Simulation summary

- NH4Al(CO3)(OH)2 (ammonium aluminium carbonate hydroxide) in Pnma, holes: r2SCAN + spin-orbit coupling (remark: The holes are so heavy that they may hop rather than move in bands, which the calculation assumes) maximum PF/τ at 300 K 7.8 ×10¹⁰ W/(m K² s), maximum PF/τ at 600 K 11 ×10¹⁰ W/(m K² s), maximum PF/τ at 900 K 9.5 ×10¹⁰ W/(m K² s)